DFT results

Formula; Symmetry; Case; Method; Result
Mg4 S1 Te3; P-4m2; -; r2SCAN+rVV10; "a-axis lattice thermal conductivity at 300 K (r2SCAN, phonon BTE) 8.76 W/m-K; r2SCAN lattice thermal conductivity κL in the b direction at 300 K from the phonon Boltzmann equation 8.76 W/m-K; κL along c at 300 K (r2SCAN-BTE) 6.17 W/m-K; phonon mean free path at 50% cumulative lattice thermal conductivity at 300 K (BTE, r2SCAN) 78.2 nm; κL (avg., isotopically pure, 300 K, r2SCAN-BTE) 8.21 W/m-K; relative weight of four-phonon processes in the scattering of heat-conducting phonons at 300 K (r2SCAN Boltzmann transport) 14.4 %"
NbNi3; R-3m; (0001) surface, 19.2 Å film; r2SCAN meta-GGA; mean density of states in a window of roughly ±0.2 eV centred on EF 0.468 states/eV per atom